| Crystal | Space group | Theory | Magnetic moment [μB/formula unit] |
|---|---|---|---|
| GaAl5O9 | P-3 | r2SCAN meta-GGA | 0.00 |